Formula; Space group; Method; Result
La2Al2Si; Cmcm; DFT (r2SCAN); "5d-projected electron count per La site in the occupied bands 2.2; normalized first moment of the occupied La 5d projected density of states about EF -1.66 eV; 4f-projected electron count per La site in the occupied bands 0.1; normalized first moment of the occupied La 4f projected density of states about EF -1.48 eV; 3p-projected electron count per Al site in the occupied bands 2.2; normalized first moment of the occupied Al 3p projected density of states about EF -2.37 eV"
cubic ZrCoIrIn; No. 216; DFT (r2SCAN); "4d-projected electron count per Zr site in the occupied bands 3.1; normalized first moment of the occupied Zr 4d projected density of states about EF -2.75 eV; 3d-projected electron count per Co site in the occupied bands 7.8; normalized first moment of the occupied Co 3d projected density of states about EF -2.09 eV; 5d-projected electron count per Ir site in the occupied bands 8.0; normalized first moment of the occupied Ir 5d projected density of states about EF -2.86 eV"
Zr2Ti3In3; Immm; DFT (r2SCAN); "5p-projected electron count per In site in the occupied bands 2.5; normalized first moment of the occupied In 5p projected density of states about EF -2.76 eV"
monoclinic HfZr5Rh6; No. 12; DFT (r2SCAN); "5d-projected electron count per Hf site in the occupied bands 2.9; normalized first moment of the occupied Hf 5d projected density of states about EF -3.15 eV; 4d-projected electron count per Zr site in the occupied bands 2.9; normalized first moment of the occupied Zr 4d projected density of states about EF -2.59 eV; 4d-projected electron count per Rh site in the occupied bands 8.3; normalized first moment of the occupied Rh 4d projected density of states about EF -3.09 eV"
tetragonal La2Ir4AuAs3; No. 115; DFT (r2SCAN); "5d-projected electron count per La site in the occupied bands 2.2; normalized first moment of the occupied La 5d projected density of states about EF -3.16 eV; 4f-projected electron count per La site in the occupied bands 0.2; normalized first moment of the occupied La 4f projected density of states about EF -2.07 eV; 5d-projected electron count per Ir site in the occupied bands 8.0; normalized first moment of the occupied Ir 5d projected density of states about EF -3.14 eV"
Ti3Fe2In; P4/mmm; DFT (r2SCAN); "5p-projected electron count per In site in the occupied bands 2.6; normalized first moment of the occupied In 5p projected density of states about EF -3.20 eV"
CsK4AgP2; P63/mmc; r2SCAN+rVV10; "5p-projected electron count per Cs site in the occupied bands 5.9; normalized first moment of the occupied Cs 5p projected density of states about the VBM -9.84 eV; 3p-projected electron count per K site in the occupied bands 6.0; normalized first moment of the occupied K 3p projected density of states about the VBM -14.77 eV; 4d-projected electron count per Ag site in the occupied bands 9.8; normalized first moment of the occupied Ag 4d projected density of states about the VBM -4.20 eV"
hexagonal SmZnTl; No. 194; DFT (r2SCAN); "5d-projected electron count per Sm site in the occupied bands 2.3; normalized first moment of the occupied Sm 5d projected density of states about EF -1.96 eV; 3d-projected electron count per Zn site in the occupied bands 10; normalized first moment of the occupied Zn 3d projected density of states about EF -7.45 eV; 6s-projected electron count per Tl site in the occupied bands 1.4; normalized first moment of the occupied Tl 6s projected density of states about EF -7.21 eV"
tetragonal La2ScPt4Ga3; No. 115; DFT (r2SCAN); "5d-projected electron count per La site in the occupied bands 2.1; normalized first moment of the occupied La 5d projected density of states about EF -2.71 eV; 4f-projected electron count per La site in the occupied bands 0.2; normalized first moment of the occupied La 4f projected density of states about EF -2.21 eV; 3d-projected electron count per Sc site in the occupied bands 1.8; normalized first moment of the occupied Sc 3d projected density of states about EF -2.47 eV"
orthorhombic Ti8CrGa2; No. 71; DFT (r2SCAN); "3d-projected electron count per Ti site in the occupied bands 2.9; normalized first moment of the occupied Ti 3d projected density of states about EF -1.36 eV; 3d-projected electron count per Cr site in the occupied bands 5.3; normalized first moment of the occupied Cr 3d projected density of states about EF -1.75 eV; 4s-projected electron count per Ga site in the occupied bands 1.2; normalized first moment of the occupied Ga 4s projected density of states about EF -6.86 eV"
orthorhombic NiPtGe2; No. 31; DFT (r2SCAN); "4p-projected electron count per Ge site in the occupied bands 2.8; normalized first moment of the occupied Ge 4p projected density of states about EF -4.42 eV"
trigonal La6Al3S14; No. 143; DFT (r2SCAN); "5d-projected electron count per La site in the occupied bands 1.7; 4f-projected electron count per La site in the occupied bands 0.2; normalized first moment of the occupied La 4f projected density of states about EF -1.22 eV; 3p-projected electron count per Al site in the occupied bands 1.7; 3p-projected electron count per S site in the occupied bands 4.7; normalized first moment of the occupied S 3p projected density of states about EF -1.71 eV"